At the PBEsol level, Mg2Rh3Al2 (I4/mmm) shows a smallest principal value of the phonon-limited resistivity tensor at room temperature of 3.12 uOhm cm, a resistivity anisotropy ρ_max/ρ_min of 1.18, a phonon contribution to the electrical resistivity at 77 K (Ziman formula) of 0.35 uOhm cm, a temperature coefficient of the phonon-limited resistivity at room temperature of 0.40 % per K, a Drude scattering time τ at room temperature of 70.4 fs and a Drude plasma frequency ωp from PBEsol of 4.60 eV.
At the PBEsol level, tetragonal Zr2GaGeTe2 (P-4m2) shows a smallest principal value of the phonon-limited resistivity tensor at room temperature of 16.15 uOhm cm, a resistivity anisotropy ρ_max/ρ_min of 2.85, a phonon contribution to the electrical resistivity at 77 K (Ziman formula) of 3.09 uOhm cm, a temperature coefficient of the phonon-limited resistivity at room temperature of 0.36 % per K, a Drude scattering time τ at room temperature of 20.9 fs and a Drude plasma frequency ωp from PBEsol of 3.37 eV.
According to r2SCAN, tetragonal CuZrSiP (P4/nmm) has a smallest principal value of the phonon-limited resistivity tensor at room temperature of 12.44 uOhm cm.
According to r2SCAN, tetragonal PdLiH2 (P4/mmm) has a smallest principal value of the phonon-limited resistivity tensor at room temperature of 5.09 uOhm cm, a resistivity anisotropy ρ_max/ρ_min of 3.94, a phonon contribution to the resistivity at 77 K (Ziman formula, r2SCAN meta-GGA) of 0.33 uOhm cm, a r2SCAN phonon-limited TCR at room temperature of 0.532 % per K, a Drude relaxation time at room temperature (r2SCAN) of 17.9 fs and an intraband plasma energy at the r2SCAN level of 6.36 eV.
At the PBEsol level, rhombohedral LuSrS2 (R-3m) shows a smallest principal value of the phonon-limited resistivity tensor at room temperature of 16.76 uOhm cm, a resistivity anisotropy ρ_max/ρ_min of 1.23, a phonon contribution to the electrical resistivity at 77 K (Ziman formula) of 2.86 uOhm cm, a temperature coefficient of the phonon-limited resistivity at room temperature of 0.36 % per K, a Drude scattering time τ at room temperature of 11.6 fs and a Drude plasma frequency ωp from PBEsol of 4.85 eV.
At the r2SCAN level, orthorhombic Ga2Ti (Cmmm) shows a smallest principal value of the phonon-limited resistivity tensor at room temperature of 17.38 uOhm cm, a resistivity anisotropy ρ_max/ρ_min of 1.70, a phonon contribution to the resistivity at 77 K (Ziman formula, r2SCAN meta-GGA) of 2.57 uOhm cm, a r2SCAN phonon-limited TCR at room temperature of 0.378 % per K, a Drude relaxation time at room temperature (r2SCAN) of 16.1 fs and an intraband plasma energy at the r2SCAN level of 3.82 eV.
According to PBEsol, Li2Ag5In (P4/mmm) has a smallest principal value of the phonon-limited resistivity tensor at room temperature of 4.33 uOhm cm, a resistivity anisotropy ρ_max/ρ_min of 1.27, a phonon contribution to the electrical resistivity at 77 K (Ziman formula) of 0.95 uOhm cm, a temperature coefficient of the phonon-limited resistivity at room temperature of 0.36 % per K, a Drude scattering time τ at room temperature of 16.5 fs and a Drude plasma frequency ωp from PBEsol of 7.66 eV.
According to PBEsol, fluorite-type LuH2 (Fm-3m) has a smallest principal value of the phonon-limited resistivity tensor at room temperature of 11.55 uOhm cm, a resistivity anisotropy ρ_max/ρ_min of 1.00, a phonon contribution to the electrical resistivity at 77 K (Ziman formula) of 1.97 uOhm cm, a temperature coefficient of the phonon-limited resistivity at room temperature of 0.40 % per K, a Drude scattering time τ at room temperature of 16.0 fs and a Drude plasma frequency ωp from PBEsol of 5.14 eV.
According to PBEsol, tetragonal AlNi2Si (P4/mmm) has a smallest principal value of the phonon-limited resistivity tensor at room temperature of 7.59 uOhm cm, a resistivity anisotropy ρ_max/ρ_min of 1.22, a phonon contribution to the electrical resistivity at 77 K (Ziman formula) of 1.15 uOhm cm, a temperature coefficient of the phonon-limited resistivity at room temperature of 0.37 % per K, a Drude scattering time τ at room temperature of 15.8 fs and a Drude plasma frequency ωp from PBEsol of 6.19 eV.
At the PBEsol level, MoTc2Si (Fm-3m) shows a smallest principal value of the phonon-limited resistivity tensor at room temperature of 30.87 uOhm cm, a resistivity anisotropy ρ_max/ρ_min of 1.00, a phonon contribution to the electrical resistivity at 77 K (Ziman formula) of 4.58 uOhm cm, a temperature coefficient of the phonon-limited resistivity at room temperature of 0.37 % per K, a Drude scattering time τ at room temperature of 7.3 fs and a Drude plasma frequency ωp from PBEsol of 4.65 eV.
At the PBEsol level, fluorite-type niobium dihydride (Fm-3m) shows a smallest principal value of the phonon-limited resistivity tensor at room temperature of 11.38 uOhm cm, a resistivity anisotropy ρ_max/ρ_min of 1.00, a phonon contribution to the electrical resistivity at 77 K (Ziman formula) of 1.42 uOhm cm, a temperature coefficient of the phonon-limited resistivity at room temperature of 0.39 % per K, a Drude scattering time τ at room temperature of 11.8 fs and a Drude plasma frequency ωp from PBEsol of 6.02 eV.
At the PBEsol level, tetragonal Zn2PdNi (I4/mmm) shows a smallest principal value of the phonon-limited resistivity tensor at room temperature of 2.50 uOhm cm, a resistivity anisotropy ρ_max/ρ_min of 1.98, a phonon contribution to the electrical resistivity at 77 K (Ziman formula) of 0.63 uOhm cm, a temperature coefficient of the phonon-limited resistivity at room temperature of 0.356 % per K, a Drude scattering time τ at room temperature of 28.8 fs and a Drude plasma frequency ωp from PBEsol of 6.74 eV.
At the r2SCAN level, KSr3Cu4 (P-6m2) shows a smallest principal value of the phonon-limited resistivity tensor at room temperature of 10.45 uOhm cm, a resistivity anisotropy ρ_max/ρ_min of 1.25, a phonon contribution to the resistivity at 77 K (Ziman formula, r2SCAN meta-GGA) of 2.20 uOhm cm, a r2SCAN phonon-limited TCR at room temperature of 0.35 % per K, a Drude relaxation time at room temperature (r2SCAN) of 28.7 fs and an intraband plasma energy at the r2SCAN level of 3.90 eV.
At the PBEsol level, EuGe2-type barium disilicide shows a smallest principal value of the phonon-limited resistivity tensor at room temperature of 22.78 uOhm cm, a resistivity anisotropy ρ_max/ρ_min of 1.78, a phonon contribution to the electrical resistivity at 77 K (Ziman formula) of 3.58 uOhm cm, a temperature coefficient of the phonon-limited resistivity at room temperature of 0.38 % per K, a Drude scattering time τ at room temperature of 11.3 fs and a Drude plasma frequency ωp from PBEsol of 4.04 eV.
At the PBEsol level, half-Heusler RuZrSb shows a smallest principal value of the phonon-limited resistivity tensor at room temperature of 55.84 uOhm cm, a resistivity anisotropy ρ_max/ρ_min of 1.00 and a resistivity of a square wire of width 8 nm at room temperature of 67.1 uOhm cm.
At the PBEsol level, ZrNbCAs (P-3m1) shows a smallest principal value of the phonon-limited resistivity tensor at room temperature of 17.56 uOhm cm, a resistivity anisotropy ρ_max/ρ_min of 1.00, a phonon contribution to the electrical resistivity at 77 K (Ziman formula) of 1.59 uOhm cm, a temperature coefficient of the phonon-limited resistivity at room temperature of 0.43 % per K, a Drude scattering time τ at room temperature of 28.5 fs and a Drude plasma frequency ωp from PBEsol of 3.12 eV.